DFT (r2SCAN) gives UPt (space group Cmcm) a conventional cell volume (Z = 4) of 183.2 Å³.

DFT-PBEsol gives Ag2GeSTe2 (space group P3m1) a volume of the conventional unit cell of 130.9 Å³, a number of atoms in the cell of 6 and a volume per atom of 21.82 Å³.

r²SCAN+rVV10 predicts that K₂Cu₅Te₅ (space group Cmcm, no. 63) has a cell volume (Z = 4) of 1204 Å³ and a volume per atom of 25.09 Å³.

r²SCAN+U predicts that Ra₂WMoO₆ (space group R-3m, no. 166) has a unit cell volume (hexagonal axes) of 427.8 Å³ and a number of formula units Z of 3.

r²SCAN+rVV10 gives SiBr₂Cl₄ (space group P1, no. 1) a unit cell volume (Z = 1) of 211.5 Å³.

PET-OMat-S (machine-learned potential) gives dihafnium nitride (space group P4₂/mnm, no. 136) a conventional cell volume of 93.14 Å³ and a number of formula units Z of 2.

DFT (r2SCAN) predicts that K₃ReH₆ (space group Fm-3m, no. 225) has a unit cell volume (Z = 4) of 620.2 Å³.

DFT (r2SCAN) gives Ag₄Sn₂Se₃STe₂ (space group P1, no. 1) a unit-cell volume of 349.3 Å³, a number of atoms in the cell of 12 and a volume per atom of 29.11 Å³.

mBEEF gives Hf₂TaNbGe₂ (space group Immm, no. 71) a cell volume of 212.4 Å³ and a number of formula units Z of 2.

hybrid DFT (HSE06) predicts that Ba3Ga3Ge2TaO14 (space group P321) has a volume of the conventional unit cell of 339.0 Å³ and a number of formula units Z of 1.

DFT (r2SCAN) predicts that SrNi₄In (space group F-43m, no. 216) has a unit cell volume of 361.9 Å³ and a number of atoms in the cell of 24.

hybrid DFT (HSE06) gives Pd₂CuAu (space group P4/mmm, no. 123) (remark: doubtful: it relaxed to a cell whose proportions differ from the given one's by over 8%) a unit-cell volume of 59.68 Å³ and a number of formula units Z of 1.

WC gives W2MoSi6 (space group C222) a volume of the conventional unit cell of 242.0 Å³ and a number of atoms in the cell of 18.

DFT-PBE gives HfZrNb₂O₈ (space group Cm, no. 8) a cell volume of 332.9 Å³ and a number of atoms in the cell of 24.

SevenNet-l3i5 (machine-learned potential) gives AuCuBr₆ (space group R-3, no. 148) a unit-cell volume (hexagonal axes) of 673.8 Å³, a number of atoms in the cell of 24 and a volume per atom of 28.07 Å³.

rev-vdW-DF2 predicts that PbSe (space group F-43m) has a unit cell volume of 320.9 Å³ and a number of formula units Z of 4.

DFT (LDA) predicts that TiS2 (space group P63/mmc) has a cell volume V (Z = 2) of 105.8 Å³.

hybrid DFT (HSE06) predicts that Ag₃SbS₄ (space group I-42m, no. 121) has a unit cell volume of 394.1 Å³ and a number of formula units Z of 2.

r²SCAN+rVV10 gives NbP2 (space group C2/m) a conventional cell volume (Z = 4) of 191.9 Å³.

HSEsol predicts that Cs₂Be₃TeSe₃ (space group Cc, no. 9) has a unit cell volume of 913.3 Å³ and a number of atoms in the cell of 36.

DFT-PBEsol gives wurtzite ZnTe (space group P63mc) a unit cell volume (4 atoms) of 111.6 Å³ and a volume per atom of 27.91 Å³.

SevenNet-l3i5 (machine-learned potential) predicts that B₂SbAs (space group R3m, no. 160) has a volume of the conventional unit cell (hexagonal axes) of 382.9 Å³, a number of formula units Z of 6 and a volume per atom of 15.95 Å³.

r²SCAN+rVV10 predicts that CuAlF₆ (space group P2₁/c, no. 14) has a conventional cell volume of 167.4 Å³ and a number of atoms in the cell of 16.

HSE12 gives Rh3Zn (space group P4/mmm) a unit cell volume (4 atoms) of 53.84 Å³.